| Crystal | Space group | Method | Remark | Result |
|---|---|---|---|---|
| GaPdCuO₄ | Imma | r2SCAN+U | - | energy above hull (E_hull) 54 meV per atom; density 6.64 g/cm³ |
| BaBeNpN3 | P-1 | r²SCAN | - | energy above hull (E_hull) 28 meV per atom; atomization energy per atom 5.36 eV/atom; density 7.40 g/cm³; ΔEf with SOC -1.284 eV/atom |
| UH₄I₅ | I4 | r2SCAN+rVV10 | - | energy above hull (E_hull) 64 meV per atom; atomization energy per atom 2.74 eV/atom; density 4.14 g/cm³; ΔEf with SOC -0.484 eV/atom |
| SrMn₃B₄O₁₂ | C2 | r2SCAN+U | - | energy above hull (E_hull) 62 meV per atom; density 4.04 g/cm³ |
| GaCdAsS | R3m | r²SCAN | - | energy above hull (E_hull) 12 meV per atom; atomization energy per atom 3.05 eV/atom; density 5.02 g/cm³ |
| EuCs₂At₄ | I4/mmm | r2SCAN+rVV10 | - | energy above hull (E_hull) 55 meV per atom; density 5.22 g/cm³; ΔEf with SOC -1.430 eV/atom |
| strontium tellurate (SrTeO₄) | Pbcn | r²SCAN | - | energy above hull (E_hull) 0.0 meV per atom; atomization energy per atom 4.53 eV/atom; density 5.01 g/cm³; ΔEf with SOC -1.951 eV/atom |
| NaCe₂P₃O₁₂ | Cc | r²SCAN | - | energy above hull (E_hull) 0.0 meV per atom; atomization energy per atom 5.86 eV/atom; density 4.28 g/cm³ |
| UTl₂I₂Br₄ | C2/m | r2SCAN+U | - | energy above hull (E_hull) 13 meV per atom; density 5.74 g/cm³ |
| Ac₂TeS₂ | P3̄m1 | r2SCAN+rVV10 | - | energy above hull (E_hull) 0.0 meV per atom; atomization energy per atom 5.65 eV/atom; density 6.48 g/cm³; ΔEf with SOC -2.372 eV/atom |
| Bi₂CdBaRb₂ | Pmc2₁ | r2SCAN+rVV10 | - | energy above hull (E_hull) 0.0 meV per atom; atomization energy per atom 2.41 eV/atom; density 5.98 g/cm³; ΔEf with SOC -0.688 eV/atom |
| YTl₅Cl₈ | C2 | r2SCAN+rVV10 | - | energy above hull (E_hull) 38 meV per atom; atomization energy per atom 3.53 eV/atom; density 5.62 g/cm³; ΔEf with SOC -1.568 eV/atom |
| fergusonite dysprosium niobate | - | r²SCAN | 4f levels left out | energy above hull (E_hull) 0.0 meV per atom; density 7.21 g/cm³ |
| NdCeGeCl₂ | P3m1 | r2SCAN+rVV10 | 4f levels left out | energy above hull (E_hull) 0.0 meV per atom; density 4.98 g/cm³; net moment μ_net not counting the neodymium 4f electrons 0.00 μB per formula unit |
| CePbNa₂Se₄ | P2/m | r2SCAN+rVV10 | - | energy above hull (E_hull) 13 meV per atom; atomization energy per atom 3.97 eV/atom; density 5.48 g/cm³; ΔEf with SOC -1.377 eV/atom |
| lithium hafnium chloride (Li₂HfCl₆) | P3̄1c | r2SCAN+rVV10 | - | energy above hull (E_hull) 0.0 meV per atom; atomization energy per atom 4.16 eV/atom; density 3.37 g/cm³; ΔEf with SOC -2.179 eV/atom |